{"compound": "LaNaTa2O7", "space_group": "I-4m2", "method": "SevenNet-l3i5 (machine-learned potential)", "unit cell volume [Å³]": 332.4, "number of atoms in the cell": 22}